Ag2In2Te3S (C2), Sn on In's site by DD-RSH-CAM -> (0/+) level relative to the valence band maximum 1.14 eV, donor ionization energy (0/+) 0.18 eV, acceptor ionization energy (-/0) 1.24 eV, (-/0) level's depth below the conduction band minimum 0.08 eV
CaFe$_2$Al$_3$ (P4/mmm), +1.12% shear strain between [110] and [001] by rev-vdW-DF2 -> computed bandgap 0.00 eV